Simulation summary

When C10H16O2 in P21 is calculated with r2SCAN+rVV10, the electron density of states mass is 6.5 m_e, the effective density of conduction states at 300 K is 4.1e+20 per cm³, the distance to the next conduction band is 0.00 eV, the hole mass is 15 m_e, the hole density of states mass is 21 m_e and the effective density of valence states at 300 K is 2.4e+21 per cm³.